Simulation summary

At the r2SCAN level, Ba₂SrTeO₆ (C2/m, No. 12) shows a cell volume (Z = 2) of 318.2 Å³ and a volume per atom of 15.91 Å³. According to HSE06+D3, Hf₂Se₃S₃ (Pm, No. 6) has a unit cell volume of 170.3 Å³ and a number of formula units Z of 1. At the r2SCAN+rVV10 level, KNa3Ga4Te8 (P21) shows a unit cell volume of 1034 Å³, a number of formula units Z of 2 and a volume per atom of 32.32 Å³. At the MS0 level, RuPdP (F4̄3m, No. 216) shows a unit-cell volume of 169.2 Å³ and a number of atoms in the cell of 12.